Computed values

crystal	space group	system	functional	mean surface energy [J/m²]	mean tensile surface stress averaged over directions [N/m]
TiNbO₄ (111̄)	Cm	terminated by 3 O over 2 Ti and, on the other side, terminated by 3 O over TiNb₂	r2SCAN	0.99	-0.3